DFT results

revTPSS predicts that BaSrNI in R3m has a volume of the unit cell (hexagonal axes) of 354.7 Å³ and a number of formula units Z of 3.
r²SCAN+U gives ZnCoO2 in I-42d a cell volume V of 190.4 Å³, a number of formula units Z of 4 and a volume per atom of 11.90 Å³.
PBEsol gives SeS3 in Im-3m a volume of the unit cell of 142.3 Å³ and a number of formula units Z of 2.
vdW-DF2 gives Sc4Zr2In2ON in I4/mmm a unit cell volume (20 atoms) of 379.9 Å³ and a volume per atom of 19.00 Å³.
PBE+U gives Eu3Nd2Sb3 in P63/mcm a volume of the unit cell of 531.7 Å³, a number of formula units Z of 2 and a volume per atom of 33.23 Å³.
PBEsol predicts that hexagonal close-packed tantalum metal has a cell volume V (2 atoms) of 36.23 Å³.
rSCAN gives Rh3Sn in Pm-3m a cell volume V of 60.37 Å³, a number of formula units Z of 1 and a volume per atom of 15.09 Å³.
r2SCAN gives VW3 in Immm a unit cell volume of 122.2 Å³, a number of formula units Z of 2 and a volume per atom of 15.27 Å³.
r²SCAN+U gives InV2O5 in Cmcm a unit-cell volume (32 atoms) of 388.2 Å³.
PET-MAD-S 1.6 (machine-learned potential) predicts that tungsten mononitride (WN) in P63/mmc has a unit cell volume (4 atoms) of 40.10 Å³.
r2SCAN predicts that RbMgAsBr5Cl in P1 has a unit cell volume (9 atoms) of 308.3 Å³.
HSE06 predicts that Zr2BAs in Cmcm has a cell volume V (Z = 4) of 266.5 Å³.
OFR2 gives PdCuAsO in P4/nmm a cell volume V of 130.2 Å³ and a number of formula units Z of 2.
r2SCAN gives Mg5Pd2Pt in Pbam a unit cell volume (16 atoms) of 270.6 Å³.
PBE predicts that Ta2Os in P-3m1 has a unit cell volume (Z = 2) of 100.1 Å³.
r2SCAN gives NbGe2 in P6222 a conventional cell volume (Z = 3) of 145.2 Å³.
PET-MAD-S 1.6 (machine-learned potential) gives MgCd2O3 in P-3m1 a volume of the conventional unit cell of 70.73 Å³, a number of atoms in the cell of 6 and a volume per atom of 11.79 Å³.
r2SCAN predicts that SrSbO3 in R-3 has a cell volume V (hexagonal axes, 30 atoms) of 430.5 Å³.
MACE-MPA-0 (machine-learned potential) gives cubic antiperovskite Ba3SnO a conventional cell volume of 165.8 Å³ and a number of atoms in the cell of 5.
r2SCAN predicts that Ba2ThIrO6 in Fm-3m has a unit-cell volume of 623.2 Å³ and a number of atoms in the cell of 40.
r2SCAN predicts that titanium(III) phosphate (TiPO4) in Cmcm has a volume of the unit cell (Z = 4) of 257.2 Å³ and a volume per atom of 10.72 Å³.
EAM (force field) predicts that Cu3Ag3Al2 in Pmm2 has a volume of the conventional unit cell of 122.9 Å³, a number of formula units Z of 1 and a volume per atom of 15.37 Å³.
HSE06 predicts that ScInTeS5 in P1 has a unit-cell volume (Z = 1) of 235.1 Å³.
PBEsol predicts that B1 zinc(II) selenide has a cell volume V of 149.1 Å³ and a number of formula units Z of 4.